{"formula": "Rb₂Hg₃S₄", "sg": "Ibam, no. 72", "case": "S_{Hg} defect, 8g site at (0, 0.34, 0.25)", "xc": "r2SCAN+rVV10 with HSE06 band edges", "remark": "further charges may be stable; From another starting structure this defect rearranged the whole cell, so a lower form exists, its energies are upper limits, and its levels may be wrong", "unpaired-spin count for q = +2": 0.00, "unpaired-spin count for q = +1": 1, "unpaired-spin count for q = 0": 0.00}
{"formula": "BaThBr6", "sg": "Pmma", "case": "Se on Br's site, site 4i at 0.07 0 0.86", "xc": "r2SCAN+rVV10 with HSE06 band edges", "unpaired-spin count for q = +3": 0.00, "unpaired-spin count for q = +1": 0.00, "unpaired-spin count for q = 0": 1, "unpaired-spin count for q = -1": 0.00}
{"formula": "AgCuCdSiSe₄", "sg": "I4̄, no. 82", "case": "Ag_{Cd} defect", "xc": "r2SCAN with HSE06 band edges", "unpaired-spin count for q = 0": 1, "unpaired-spin count for q = -1": 0.00}
{"formula": "K2AgAs3Se6", "sg": "P21/c", "case": "interstitial Se", "xc": "r2SCAN+rVV10 with HSE06 band edges", "remark": "further charges may be stable", "unpaired-spin count for q = +2": 0.00, "unpaired-spin count for q = +1": 1, "unpaired-spin count for q = 0": 0.00, "unpaired-spin count for q = -2": 0.00}
{"formula": "YCuTeS", "sg": "P2₁/c, no. 14", "case": "Fe_{Cu} defect", "xc": "r2SCAN with HSE06 band edges", "remark": "further charges may be stable", "unpaired-spin count for q = +2": 5, "unpaired-spin count for q = +1": 4, "unpaired-spin count for q = 0": 3}
{"formula": "MgGeTeO₆", "sg": "P3̄1c, no. 163", "case": "Al_{Ge} defect", "xc": "r2SCAN with HSE06 band edges", "remark": "further charges may be stable", "unpaired-spin count for q = 0": 1, "unpaired-spin count for q = -1": 0.00}
{"formula": "Cu₂GaAlTe₄", "sg": "I4̄, no. 82", "case": "Cu_{Ga} defect", "xc": "r2SCAN+rVV10 with HSE06 band edges", "remark": "further charges may be stable", "unpaired-spin count for q = 0": 0.00, "unpaired-spin count for q = -1": 1, "unpaired-spin count for q = -2": 0.00}
{"formula": "chalcopyrite silver gallium sulfide", "sg": "I4̄2d, no. 122", "case": "Gaᵢ defect", "xc": "r2SCAN with HSE06 band edges", "remark": "further charges may be stable", "unpaired-spin count for q = +3": 0.00, "unpaired-spin count for q = +2": 1, "unpaired-spin count for q = +1": 0.00}
{"formula": "CuAlCl4", "sg": "P-42c", "case": "Cu vacancy", "xc": "r2SCAN with HSE06 band edges", "remark": "further charges may be stable", "unpaired-spin count for q = 0": 1, "unpaired-spin count for q = -1": 0.00}
{"formula": "Ag₆SiO₄(SeO₄)", "sg": "I4₁/amd, no. 141", "case": "V_{Ag} defect, crystallographic site 8e, x/a = 0, y/b = 0.25, z/c = 0.11", "xc": "r2SCAN with HSE06 band edges", "unpaired-spin count for q = 0": 1, "unpaired-spin count for q = -1": 0.00}
{"formula": "AgNiSbS3", "sg": "P212121", "case": "Ag on Ni's site", "xc": "r2SCAN with HSE06 band edges", "unpaired-spin count for q = +1": 0.00, "unpaired-spin count for q = 0": 1, "unpaired-spin count for q = -1": 0.00}
{"formula": "MgSn(BO₃)₂", "sg": "R3̄, no. 148", "case": "Mg_{Sn} defect", "xc": "r2SCAN with HSE06 band edges", "remark": "further charges may be stable", "unpaired-spin count for q = -1": 1, "unpaired-spin count for q = -2": 0.00}